crystal  symmetry  case  functional  result
yttrium orthoborate  No. 63  p-type carriers  r2SCAN + SOC  absolute Seebeck coefficient S(T = 300 K) at doping level N = 1e+18 cm⁻³ 715 μV/K; absolute Seebeck coefficient S(T = 300 K) at doping level N = 1e+19 cm⁻³ 517 μV/K; absolute Seebeck coefficient S(T = 300 K) at doping level N = 1e+20 cm⁻³ 319 μV/K; absolute Seebeck coefficient S(T = 300 K) at doping level N = 1e+21 cm⁻³ 127 μV/K
KLiSiAs₂  No. 12  -  r2SCAN shifted to the HSE06 gap  theoretical E_onset − E_g 0.30 eV; direct absorption onset at α = 10 μm⁻¹ 2.64 eV; direct contribution to the absorption coefficient at 589 nm 2.8 per μm; η_max of an ideal 0.5 μm thick solar cell (direct transitions only) 13.2 %
GdSeCl  Pmmn  -  hybrid DFT (HSE06)  theoretical minimum direct band gap 3.35 eV
La2ZnMnO6  R-3  -  r2SCAN+U  avg. spin mag. moment per Mn (own + induced) 3 Bohr magnetons